[r²SCAN] C2SbZr3 [P63/mmc]: density = 7.11 g/cm³, energy above competing phases = -13 meV/atom, cohesive energy = 6.76 eV/atom, states at Fermi level = 0.36 per eV per atom